DFT results

crystal  symmetry  theory  remark  total magnetic moment per formula unit [μB]
VSCl  C2/m  DFT-PBEsol  -  0.46
RhAu  P-6m2  HISS  another spin order may be lower  1.38